First-principles data

Calculations on Bi4O2(SO4)S3 in P-1, No. 2 with r2SCAN+rVV10 yield a mass per unit volume of 7.07 g/cm3, an E_compound − E_competing phases of 33 meV/atom and a crystal binding energy relative to isolated atoms of 3.95 eV atom⁻¹.

Calculations on CaBi2O4 in C2/m with r2SCAN yield a unit-cell parameter a of 11.24 Å, a lattice parameter b of 3.519 Å, a length of lattice vector c of 6.652 Å, a mass per unit volume of 7.148 g/cm3, a mean NN distance of 2.187 Å and an angle β between the conventional lattice vectors a and c of 112.8 deg.

Calculations on Sr3HfV2O9 in C2, No. 5 with r2SCAN+U and HSE06 (remark: signs depend on the cell's orientation) yield an e34 of 1.20 C m⁻² and an e36 of 0.68 C m⁻².

With r2SCAN, we obtain for ScPd4Ag in C2/m, No. 12 a stiffness matrix element C11 of 211 GPa, a stiffness matrix element C12 of 141 GPa, a stiffness matrix element C13 of 99.0 GPa, a stiffness matrix element C22 of 193 GPa, a stiffness matrix element C23 of 128 GPa and a stiffness matrix element C33 of 212 GPa.

With r2SCAN+U, we obtain for CuCoP2O7 in P1 a magnitude of e²qQ/h at the Co site of 88.1 MHz and a highest-frequency Co NQR line of 17.4 MHz.

With r2SCAN+SOC, we obtain for KMg3AlSi3O10(OH)2 in P1, No. 1 a valence-band spin splitting of 0.00 meV and a magnitude of the conduction-band spin splitting of 0.00 meV.

Calculations on AcCr(PO4)2 in P-3, No. 147 with r2SCAN+U yield an effective hole mass parallel to the ab plane of 9.0 m0 and a c-axis hole effective mass of 2.5 m0.

With r2SCAN+rVV10 shifted to the HSE06 gap, we obtain for C16H8F3NS3 in P-1 a calculated energy difference ΔE (absorption onset minus band gap) of 0.21 eV, an energy at which direct absorption first reaches 10 per micrometre of 3.25 eV, an optical absorption coefficient for vertical transitions at a wavelength of 589 nm of 0.00 per μm and a theoretical maximum power conversion efficiency of a 0.5 μm thick solar cell from direct absorption of 8.3 %.

Calculations on Ba2FePbO6 in P4/mmm with HSEsol yield a calculated bandgap of 0.00 eV.

With r2SCAN with HSE06 band edges, we obtain for Ta2B on InP(110) (remark: this method failed its lab check) an electron Schottky barrier of 0.25 eV and a hole Schottky barrier of 1.09 eV.

With r2SCAN, we obtain for Sc4Ru3Al in R-3m an ε2 at 0.5 eV excluding the intraband (Drude) term of 86, an ε2 at 0.75 eV excluding the intraband (Drude) term of 79, an ε2 at 1 eV excluding the intraband (Drude) term of 34, an ε2 at 1.25 eV excluding the intraband (Drude) term of 23, an ε2 at 1.5 eV excluding the intraband (Drude) term of 20 and an ε2 at 2 eV excluding the intraband (Drude) term of 14.

Calculations on RbTiBr3 in P63/mmc, No. 194 with r2SCAN (remark: doubtful: it relaxed to a cell whose proportions differ from the given one's by over 8%) yield a magnetic moment of 0.40 μB/atom.